| Formula | Space group | System | Method | Result |
|---|---|---|---|---|
| LiAg2IBr2 | Cmc21, No. 36 | - | r²SCAN+rVV10 | Br quadrupolar coupling magnitude 58.1 MHz; highest Br NQR frequency 30.0 MHz |
| Ba2OFAt | C2/m, No. 12 | point defect La_Ba (5-fold site), substitution level 1/12 | DFT (PBEsol) | substitution energy 0.04 eV |
| Pd3Zn3Al2 | P-62m | - | DFT (r2SCAN) | formation energy from the elements -0.57 eV/atom |
| H4SnNCl3 | R3, No. 146 | - | HSE06+D3 | calculated VBM–CBM gap 3.27 eV |